Calculated properties

MnFeGa in No. 194, elements: metals by r²SCAN → energy of the cheapest swap of two unlike atoms 0.08 eV
Li4WO5 in No. 2, native O interstitial by r2SCAN with HSE06 band edges (remark: further charges may be stable) → transition level above valence band (0/-2) 3.86 eV, transition level below conduction band (0/-2) 1.20 eV
Sc4AuC2 in No. 63 by r²SCAN → mean Bader charge (Sc) 1.61 e, mean Bader charge (Au) -1.97 e, mean Bader charge (C) -2.24 e
AgSbTe2 in R-3m, electrons by r2SCAN + SOC (remark: The undoped crystal's own electrons and holes change the coefficient by 10 μV/K or more up to 10²⁰ per cm³ at 300 K, up to 10²¹ at 600 K and up to 10²¹ at 900 K, and the second set's often at heavier doping and lower temperature too. Those values, of which some even have their sign reversed, hang on the overlap, and on giving electrons and holes the same relaxation time. r2SCAN can close a real gap. HSE06 gives these bands no gap) → Seebeck coefficient at 300 K (doping 1e+18 per cm³) 21 μV/K, Seebeck coefficient at 300 K (doping 1e+19 per cm³) 21 μV/K, Seebeck coefficient at 300 K (doping 1e+20 per cm³) 19 μV/K, Seebeck coefficient at 300 K (doping 1e+21 per cm³) -20 μV/K
tetradymite Bi2Te2S, S-site vacancy by r2SCAN+rVV10 with HSE06 band edges (remark: further charges may be stable) → unpaired electrons (charge +2) 0.00, unpaired electrons (charge +1) 1, unpaired electrons (charge 0) 0.00
BaAg2Te2 in Pnma by HSE → computed band gap 1.47 eV
ZrNi15Sb4 in No. 123 by r²SCAN → electrons per atom (filled shells, Sb 5p) 3.6, band centre from the Fermi level (filled shells, Sb 5p) -5.48 eV
Cd2Sn2SbP3 in No. 5 by strained cells' stresses (r2SCAN+rVV10) → longitudinal modulus, as AMSET was given it 97 GPa
Ca2RuIr3Ga4 in No. 115 by r²SCAN → electrons per atom (filled shells, Ru 4d) 7.6, band centre from the Fermi level (filled shells, Ru 4d) -1.55 eV, electrons per atom (filled shells, Ir 5d) 8.3, band centre from the Fermi level (filled shells, Ir 5d) -2.40 eV, electrons per atom (filled shells, Ga 4s) 1.2, band centre from the Fermi level (filled shells, Ga 4s) -6.87 eV
SrMg5Sb4 in No. 164, conduction electrons by r2SCAN + SOC (remark: The undoped crystal's own electrons and holes change the coefficient by 10 μV/K or more up to 10¹⁹ per cm³ at 900 K, and the second set's often at heavier doping and lower temperature too. Those values hang on the gap, and on giving electrons and holes the same relaxation time. r2SCAN usually makes a gap too narrow. HSE06 gives these bands a gap of 0.71 eV) → highest power factor over relaxation time (300 K) 15 ×10¹⁰ W/(m K² s), highest power factor over relaxation time (600 K) 32 ×10¹⁰ W/(m K² s), highest power factor over relaxation time (900 K) 47 ×10¹⁰ W/(m K² s)
C22H30CoN12O8 in No. 2 by r2SCAN+rVV10 → magnetisation 0.054 T
wurtz-kesterite Li2ZnSnSe4 by r²SCAN → field gradient Vzz (Zn) -0.62 ×10²¹ V/m², field gradient's asymmetry (Zn) 0.56, quadrupole coupling size (Zn) 1.82 MHz, highest NQR line (Zn) 0.517 MHz, field gradient Vzz (Sn) 0.87 ×10²¹ V/m², field gradient's asymmetry (Sn) 0.66
MgMoCo in No. 129 by r²SCAN → formation energy 0.16 eV per atom
Ca3Cu2Cd2P4 in P-3m1 by HSE → computed smallest direct gap 1.507 eV
AuScO2 in R-3m by TASK → electron effective mass 0.67 electron masses
InTe in P-6m2 by r2SCAN and r2SCAN+rVV10 → largest Pockels coefficient 3.71 pm/V, largest n3r 96.2 pm/V, largest n3r over the permittivity along the field 8.19 pm/V
Zr2Ru5GaB2 in No. 127 by r²SCAN → mean interband ε2 from 800 to 2500 nm 29
BiTeO4 in C2 by r²SCAN → rms displacement along one axis at 298 K (Bi) 0.088 Å, rms displacement along one axis at 298 K (Te) 0.080 Å, rms displacement along one axis at 298 K (O) 0.096 Å
LuAsSe in No. 62 by r²SCAN → states at the Fermi level 0.011 per eV per atom
Ta8MoN15 in C2/m by r²SCAN → formation energy -1.15 eV per atom
CuAu(101) bonded to X2 oxyorthosilicate-type Y2SiO5(−111) by r2SCAN+rVV10 with HSE06 band edges → electron barrier 3.55 eV
CaCoGa6 in No. 123 by r²SCAN → nearest neighbours (Ga–Ga) 2.43 Å, nearest neighbours (Co–Ga) 2.45 Å, nearest neighbours (Ca–Ga) 3.15 Å
Y4Fe3B6 (110) surface in No. 12, half a plane of B termination above Y, Y, 2 B and Fe by r²SCAN → surface energy 1.92 J/m²
GaSBr in No. 38 by rev-vdW-DF2 (remark: doubtful) → hole mass (harmonic mean over directions) 0.707 m_e